Task: estimate the r2SCAN result for La₂MnZnN (space group P4/mmm).
Answer: total spin moment per formula unit 0.00 μB

Task: estimate the r2SCAN result for Fe₃C (space group P6₃22).
Answer: total spin moment per formula unit 6.98 μB

Q: What does LDA give for VCrPt6 (space group P4/mmm)?
A: The total spin moment per formula unit is 3.83 μB.

Q: What does r²SCAN+rVV10 give for CdAs₂H₆I₂ (space group C2/m)?
A: The total spin moment per formula unit is 0.00 μB.

Task: estimate the PBE+U result for CsRbMnF₆ (space group F-43m).
Answer: total spin moment per formula unit 3.00 μB

Task: estimate the HSE06 result for MoFe₂ScN (space group P4/mmm) (remark: not the ground state).
Answer: total spin moment per formula unit 4.25 μB

Q: What does PBEsol give for Na₂NiCrF₇ (space group Imma)?
A: The total spin moment per formula unit is 5.00 μB.

Task: estimate the PBEsol result for Ba₂UMnS₄O₂ (space group I4/mmm) (remark: another spin order may be lower).
Answer: total spin moment per formula unit 5.0 μB

Q: What does r2SCAN give for CaHfS3 (space group Pnma)?
A: The total spin moment per formula unit is 0.00 μB.

Task: estimate the r2SCAN result for MgSc₃ZrN₅ (space group Cm).
Answer: total spin moment per formula unit 0.00 μB

Task: estimate the r²SCAN+U+rVV10 result for Rb₆VCl₈ (space group Fm-3m).
Answer: total spin moment per formula unit 3.0 μB

Q: What does r²SCAN+rVV10 give for HgF₂·H₂O (space group P2₁)?
A: The total spin moment per formula unit is 0.00 μB.

Task: estimate the B3PW91 result for Sr2CoZnO2S2 (space group P3m1) (remark: other calculations of this phase find no net moment).
Answer: total spin moment per formula unit 3.00 μB

Q: What does AM05 give for VFeC (space group P3m1) (remark: another spin order may be lower)?
A: The total spin moment per formula unit is 0.79 μB.

Q: What does PBE give for KClO₃ phase I?
A: The total spin moment per formula unit is 0.00 μB.

Q: What does mTASK give for NiIn2O4 (space group Imma) (remark: other calculations of this phase find no net moment)?
A: The total spin moment per formula unit is 2.00 μB.

Q: What does r2SCAN give for OsN₂F₄ (space group C2/m)?
A: The total spin moment per formula unit is 0.00 μB.

Q: What does r2SCAN give for Cs4Rb2O (space group I4/mmm)?
A: The total spin moment per formula unit is 0.35 μB.

Q: What does r²SCAN+rVV10 give for Cs₂Np₂Se₅ (space group Cmce)?
A: The total spin moment per formula unit is 6.00 μB.

Task: estimate the r2SCAN result for SrY₂Zr₆N₉ (space group P-31m).
Answer: total spin moment per formula unit 0.00 μB

Q: What does r2SCAN give for seligmannite (PbCuAsS₃)?
A: The total spin moment per formula unit is 0.00 μB.

Task: estimate the r2SCAN result for CaCeReH6 (space group F-43m).
Answer: total spin moment per formula unit 1.00 μB

Q: What does PBE+U give for Eu₄Sc₇Ru₄ (space group Fm-3m) (remark: another spin order may be lower)?
A: The total spin moment per formula unit is 28.57 μB.

Q: What does r²SCAN+rVV10 give for Li₂VO₂N (space group Cmc2₁)?
A: The total spin moment per formula unit is 0.00 μB.

Q: What does r2SCAN give for Mg₂Ge₃O₈ (space group C2/m)?
A: The total spin moment per formula unit is 0.00 μB.

Q: What does r²SCAN+rVV10 give for La2V5Sb3 (space group R3m)?
A: The total spin moment per formula unit is 0.04 μB.

Q: What does r2SCAN give for Sr2PaN3 (space group C2/m)?
A: The total spin moment per formula unit is 0.00 μB.

Q: What does r2SCAN give for ZrNbTlC (space group P-3m1)?
A: The total spin moment per formula unit is 0.00 μB.

Task: estimate the r²SCANh result for Mg2ZnBeSe4 (space group I-4).
Answer: total spin moment per formula unit 0.00 μB

Q: What does r²SCAN+rVV10 give for Ir₃WO₈ (space group Immm)?
A: The total spin moment per formula unit is 1.14 μB.

Q: What does r²SCAN+SOC give for RuWO₅ (space group I4mm) (remark: another spin order may be lower)?
A: The total spin moment per formula unit is 1.48 μB.

Task: estimate the r²SCAN+U result for β-V₂O₅.
Answer: total spin moment per formula unit 0.00 μB